- Mg3Hf5Zr (space group #8): DFT (LDA) DOS within ~0.4 eV of EF 0.727 states/eV per atom